According to DFT-r2SCAN, monoclinic IrLa₂SrO₆ (space group P2₁/c, #14) has a mean field temperature of 8.6 K, a Curie Weiss temperature of -0.83 K, a magnon bandwidth of 5.7 meV and a fastest magnon speed of 2.6 km/s.